Computed values

crystal  symmetry  system  theory  result
NiPt5Sb  P4/mmm, #123  121Sb Mössbauer spectrum  DFT (r2SCAN)  isomer shift against InSb (Sb) 2.35 mm/s; quadrupole coupling (Sb) 2.75 mm/s; field gradient Vzz (Sb) -6.28 ×10²¹ V/m²; field gradient's asymmetry (Sb) 0.05
TaWMoP3  R3, #146  vanadium atom occupying a Ta lattice site, 1 out of 4  GAM  substitution energy -0.07 eV